Calculations on KPaPuS<sub>4</sub> (space group Imma, no. 74) with r2SCAN+rVV10 yield an average net Bader charge per K atom of 0.83 e, an average net Bader charge per Pa atom of 2.25 e, an average net Bader charge per Pu atom of 1.84 e and an average net Bader charge per S atom of -1.23 e.
Calculations on KB<sub>3</sub>SeO<sub>7</sub> (space group P2<sub>1</sub>/c, no. 14) with r2SCAN yield an energy separation between the two highest valence bands of 0.00 eV.
Calculations on VMoF<sub>6</sub> (space group Fm-3m, no. 225) with r2SCAN+U yield a net magnetization of 0.12 μB/atom.
Calculations on BaSrTe<sub>2</sub> (space group R-3m, no. 166) with HSE06 yield a calculated energy gap of 2.35 eV.
Calculations on interstitial Cu in AgCu2PS4 (space group I-42m) (in the growth that favours it most) with r2SCAN with HSE06 band edges (remark: further charges may be stable) yield an E<sub>f</sub>(q = +1, E<sub>F</sub> = E<sub>VBM</sub>) of 0.45 eV, an E<sub>f</sub>(q = 0, E<sub>F</sub> = E<sub>VBM</sub>) of 2.38 eV and an E<sub>f</sub>(q = -1, E<sub>F</sub> = E<sub>VBM</sub>) of 4.24 eV.
With r2SCAN, we obtain for CsB<sub>3</sub>O<sub>5</sub> (space group P2<sub>1</sub>2<sub>1</sub>2<sub>1</sub>, no. 19) a static dielectric constant ε<sub>0</sub> of 5.8.
With r2SCAN, we obtain for an In–Si defect pair (In<sub>Ga</sub>–Si<sub>Ga</sub>) in zinc-blende GaAs a pairing energy for In<sub>Ga</sub><sup>×</sup> + Si<sub>Ga</sub><sup>•</sup> → (In<sub>Ga</sub>–Si<sub>Ga</sub>)<sup>•</sup> (isolated defects minus complex) of 0.02 eV.
With ωB97X, we obtain for C<sub>6</sub>H<sub>5</sub>N<sub>3</sub>OS (space group P2<sub>1</sub>, no. 4) (pressure: 4 GPa) a calculated energy gap of 8.17 eV.